compound  space group  system  measured  theory  remark  result
Ba5Dy8Zn4O21  I4/m  -  -  r²SCAN  -  √⟨u_c²⟩ of Ba at 298 K 0.081 angstrom; r.m.s. amplitude of thermal vibration of Ba transverse to the c-axis at T = 298 K 0.085 angstrom; √⟨u_c²⟩ of Dy at 298 K 0.063 angstrom; r.m.s. amplitude of thermal vibration of Dy transverse to the c-axis at T = 298 K 0.062 angstrom; √⟨u_c²⟩ of Zn at 298 K 0.074 angstrom; r.m.s. amplitude of thermal vibration of Zn transverse to the c-axis at T = 298 K 0.073 angstrom
KSi3P3  Pbam  -  -  r2SCAN+rVV10  -  heat of formation -0.38 eV per atom
Li2BaTe2  I4/mmm  -  -  HSE06  -  computed minimum direct band gap 2.08 eV
amorphous Zr16.67Si16.67O66.67  -  point defect Ge(Si)  -  HSE06  this method failed its lab check; a learned potential made the glass; the carrier often lies away from the defect  standard deviation of the (+1/0) trap level above EV among sites 0.28 eV
NaSeO4  P-1  -  -  PBEsol  -  mean atomic volume 14.4 Å^3/atom
RuAsTe  P21/c  point defect V(As)  -  HSE06  -  donor level (+/0) above Ev 0.21 eV; donor ionization energy (+/0) 1.43 eV; acceptor ionization energy (0/-) 0.67 eV; acceptor level (0/-) below Ec 0.97 eV
KF  Fm-3m  -  shear modulus 16.7 GPa (rock salt, 295 K, Hill average of single-crystal constants, ultrasonic pulse), Young's modulus 41 GPa, Poisson's ratio 0.28, C11 65.6 GPa (NaCl structure, single crystal, 298 K, adiabatic, ultrasonic), C12 14.27 GPa (B1, single crystal, 298 K, adiabatic)  LAK  -  modulus of elasticity in shear (isotropic) 20.0 GPa; Young's modulus of a randomly oriented polycrystal 51.7 GPa; Poisson's ratio of a randomly oriented polycrystal 0.295; elastic modulus C11 94.4 GPa; elastic modulus C12 15.7 GPa; elastic modulus C13 15.7 GPa
TiVSn4  I4/mcm  -  -  r2SCAN+SOC  -  MAE density 0.35 MJ/m³; MAE 0.14 meV per magnetic atom; net spin magnetization 0.07 T
HgPoI  C2/m  -  -  r2SCAN+rVV10  -  in-plane electron effective mass 0.11 m_e; electron DOS effective mass 0.24 m_e; effective conduction band density of states (300 K) 2.9e+18 per cm³; energy separation to the next conduction band 0.88 eV; mh 0.35 m_e; effective mass of holes within the layers 0.26 m_e
Sr2Ni2AsP  P-6m2  -  -  r²SCAN  -  N_4d(EF) of Sr in states/(eV·Sr atom) 0.25; N_3d(EF) of Ni in states/(eV·Ni atom) 1.17; N_4s(EF) of As in states/(eV·As atom) 0.018; N_4p(EF) of As in states/(eV·As atom) 0.59; N_3p(EF) of P in states/(eV·P atom) 0.52
Ba2Pt6SiB  R-3m  -  -  r²SCAN  -  Vzz(Ba) -4.74 ×10²¹ V/m²; asymmetry parameter of the electric field gradient at Ba 0.00; magnitude of the Ba quadrupole coupling constant 27.0 MHz; max. NQR freq. (Ba) 13.5 MHz; Vzz(Si) -4.32 ×10²¹ V/m²; asymmetry parameter of the electric field gradient at Si 0.00
Ti4TaCo  Cmmm  -  -  r2SCAN+SOC  -  μ_orb of Co (spins ∥ b) 0.082 μB; μ_orb of Co (spins ∥ a) 0.039 μB
Al4BNP4  R3m  -  -  MACE-MPA-0 (machine-learned potential)  -  elastic modulus C44 37.96 GPa; isotropic Poisson ratio (VRH) 0.318; hardness (Vickers, empirical estimate) 6.309 GPa; longitudinal wave speed cL in a polycrystal 7.831 km/s; polycrystalline transverse sound velocity 4.050 km/s; θD from the mean sound velocity 527.8 K
Ba2Rh3  P-3m1  -  -  r2SCAN+rVV10  -  relaxation strain of the exfoliated layer 0.4 %; interlayer d-spacing of the bulk 9.09 angstrom; shortest interatomic distance between layers 4.92 angstrom
CoAuF6  P-1  -  -  r2SCAN+U+rVV10 and HSE06  -  static relative permittivity 6.2
MnFeBr4  C2/m  -  -  r2SCAN+U+rVV10  -  3d orbital population per Mn atom (occupied states) 5.2; occupied Mn 3d band center relative to the valence band maximum -3.34 eV; 3d orbital population per Fe atom (occupied states) 6.2; occupied Fe 3d band center relative to the valence band maximum -3.77 eV; 4p orbital population per Br atom (occupied states) 5.6; occupied Br 4p band center relative to the valence band maximum -2.36 eV
LiAlSe2  Pna21  -  -  r²SCAN  -  Li RMS displacement per axis at 0 K 0.094 angstrom; Al RMS displacement per axis at 0 K 0.053 angstrom; Se RMS displacement per axis at 0 K 0.046 angstrom
Ta2FeCo2  Immm  -  -  SevenNet-l3i5 (machine-learned potential)  -  heat of formation -0.17 eV per atom
K2CaHfSe4  P2/m  -  -  r2SCAN+SOC  -  magnitude of the valence-band spin splitting 0.00 meV; k-linear spin-splitting coefficient of the valence band 0.00 eV Å; conduction band spin-splitting energy 0.00 meV; coefficient α of the linear-in-k spin splitting in the conduction band 0.00 eV Å
Tl2PbRuF8  P2/m  -  -  r²SCAN  -  mean atomic volume 17.8 Å^3/atom
InBr3  C2/m  -  -  r2SCAN+rVV10  -  specific heat capacity at constant volume cV (T = 298 K) 0.273 J/(g K)
Ca3AsN  Pnma  point defect Ca(i)  -  r2SCAN with HSE06 band edges  further charges may be stable  double donor level (2+/+) above Ev 1.67 eV; double donor level (2+/+) below Ec 0.04 eV; donor level (+/0) above Ev 1.69 eV; donor ionization energy (+/0) 0.01 eV
In2O3  -  Mg migration by the vacancy mechanism, bixbyite, on In's site, paired with a vacancy of In, charge -4  -  HSE06  The guest and the vacancy have formal charges of one sign, so they may repel, and be kept together only by the definition; this method missed its lab check  migration barrier in all three dimensions 1.95 eV
Ge8Te7Se  R3m  -  -  r2SCAN+rVV10  -  frequency of the highest phonon mode 192 cm⁻¹; average phonon frequency ⟨ω⟩ 107 cm⁻¹; Debye temperature ΘD based on the mean phonon frequency ⟨ω⟩ 206 K; width of the widest forbidden frequency range between phonon bands 0 cm⁻¹; zero-point energy 19.9 meV atom⁻¹; specific heat capacity at constant volume cV (T = 298 K) 0.250 J/(g K)
Fe2Ni3Pt2  C2/m  -  -  r²SCAN  -  Vzz(Fe) -2.21 ×10²¹ V/m²; asymmetry parameter of the electric field gradient at Fe 0.63
K2TaNbO6  Imm2  -  -  HSE06  -  electron band mass 0.48 m_e
Li4O(CO3)  Cm  -  -  r²SCAN  -  electron band mass 1.10 m_e
MgZnS2  P-4m2  -  -  HSE06  -  mean atomic volume 21.4 Å^3/atom
LaGa4Al  Cmcm  -  -  r²SCAN  metallic, and in good metals electrons carry most of the heat  bulk modulus divided by modulus of rigidity 2.59; P-wave velocity VP 4.09 km/s; transverse sound velocity 2.06 km/s; mean sound speed 2.31 km/s; Debye temperature (ΘD) 253 K; glass limit of κ_lat 0.62 W m⁻¹ K⁻¹
TbZn(110)/GaSb(110) interface  -  -  -  r2SCAN+rVV10  -  shortest interatomic distance across the interface 2.62 angstrom; interface dipole Δ -0.684 eV
KBO2  I-42d  -  KBO2 (R-3c): formation enthalpy -981.6 kJ/mol (298.15 K)  RPA@r2SCAN  -  heat of formation -2.29 eV per atom
Ba2ScO4  I4/mmm  -  -  r²SCAN  -  elastic shear modulus 45.1 GPa; elastic modulus 117 GPa; lateral contraction ratio ν 0.30; ρ 5.48 g/cc; bulk modulus (K) 96.0 GPa; universal anisotropy factor AU 0.41